First-principles data

Nb₂B₃Br₁₅ (P3, no. 143) | r²SCAN+D4 (remark: the magnetic order is undecided) | total magnetic moment per formula unit 2.0 μB
TiTa₄Ge₃ (I4/mcm, no. 140) | r2SCAN | total magnetic moment per formula unit 0.00 μB
Ba₂ZnNpO₆ (Fm3̄m, no. 225) | r2SCAN | total magnetic moment per formula unit 0.00 μB
Ni₂AuTeO₆ (P1, no. 1) | r²SCAN+U | total magnetic moment per formula unit 0.00 μB
TiAuLi₂ (P4/mmm, no. 123) | PBE (remark: another spin order may be lower) | total magnetic moment per formula unit 1.59 μB
Sc₇GeN₇ (P4/mmm, no. 123) | r2SCAN | total magnetic moment per formula unit 0.00 μB
Co₄Pt₆Ni₂CuAu₃ (P1, no. 1) | HISS (remark: another spin order may be lower) | total magnetic moment per formula unit 11.61 μB
La₆ScMg (P4/mmm, no. 123) | r2SCAN | total magnetic moment per formula unit 0.00 μB
VSe (Cmcm) | r2SCAN | total magnetic moment per formula unit 0.00 μB
Ni₂InSn₂Sb (R3̄m, no. 166) | PBEsol | total magnetic moment per formula unit 0.00 μB
LiYCu₄ (F4̄3m, no. 216) | PBEsol | total magnetic moment per formula unit 0.00 μB
FeWN₂ (P6̄m2, no. 187) | LDA | total magnetic moment per formula unit 0.00 μB
Cd₂GeTe₂Se (R3m, no. 160) | r²SCAN+rVV10 | total magnetic moment per formula unit 0.00 μB
ScCO3(OH) (C2/m) | r²SCAN+D4 | total magnetic moment per formula unit 0.00 μB
InGaSeS (P3̄m1, no. 164) | vdW-DF3-opt2 | total magnetic moment per formula unit 0.00 μB
Ni₄MnGe₃ (Im3̄m, no. 229) | r²SCAN+rVV10 (remark: not the ground state) | total magnetic moment per formula unit 4.47 μB
Y₂Mn₂GeSiC (Cm, no. 8) | r2SCAN | total magnetic moment per formula unit 0.09 μB
orthorhombic CuGeO₃ | rev-vdW-DF2 (remark: other calculations of this phase find no net moment) | total magnetic moment per formula unit 0.94 μB
BaCa₂O₃ (P2/m, no. 10) | r2SCAN | total magnetic moment per formula unit 0.00 μB
FeNi₂InC (P4/mmm, no. 123) | r2SCAN | total magnetic moment per formula unit 0.00 μB
VSbO4 (I41/amd) | r²SCAN+rVV10 | total magnetic moment per formula unit 0.00 μB
B2 ScCd (Pm-3m) | r2SCAN | total magnetic moment per formula unit 0.00 μB
Fe9AlZn2 (P-3m1) | r²SCAN+rVV10 (remark: another spin order may be lower) | total magnetic moment per formula unit 22.67 μB
VFeIr₂ (Pmmm, no. 47) | rSCAN (remark: doubtful; another spin order may be lower) | total magnetic moment per formula unit 2.79 μB